Simulation summary

crystal & space group & system & theory & result \\
\hline
Y2AgGa8 & P4/mmm & - & r2SCAN meta-GGA & elastic constant (C11) 127 GPa; elastic constant (C12) 31.0 GPa; elastic constant (C13) 56.0 GPa; elastic constant (C33) 119 GPa; elastic constant (C44) 33.1 GPa; elastic constant (C66) 27.4 GPa \\
monoclinic BOF & Cm & - & r2SCAN+rVV10 shifted to the HSE06 gap & refractive index at 589 nm (at 42° from a) 1.38; refractive index at 589 nm (at 47° from c) 1.48; refractive index at 589 nm (along b) 1.54 \\
rhombohedral RhNaSeS & R3m & - & r2SCAN meta-GGA & energy above hull 38 meV/atom; cohesive energy 3.86 eV/atom; density 5.08 g/cm³ \\
tetragonal PdNi$_3$La$_2$Ge$_4$ & P$\bar{4}$m2 & - & r2SCAN meta-GGA & reflectance (450 nm) 40 %; reflectance (550 nm) 48 %; reflectance (633 nm) 46 %; reflectance (650 nm) 46 % \\
Sc6Sn2C & Fm-3m & - & r2SCAN meta-GGA & mean Bader charge (Sc) 1.27 e; mean Bader charge (Sn) -2.37 e; mean Bader charge (C) -2.42 e \\
tetragonal PtNiS$_2$ & P4$_2$/mmc & - & r2SCAN+rVV10 & magnetic moment 0.00 μB per atom \\
tetragonal MnScGe & P4/nmm & substitutional Re on the Mn site ($\mathrm{Re_{Mn}}$), 1 of 8 replaced & PBEsol+DMFT & largest lasting moment of a d shell in the paramagnet 2.493 μB; largest instantaneous moment of a d shell 2.941 μB \\
NbNi7As2 & I4/mmm & - & r2SCAN meta-GGA & resistivity times mean free path along worst axis 54.1 ×10⁻¹⁶ Ω m²; spin polarisation of current 21 % \\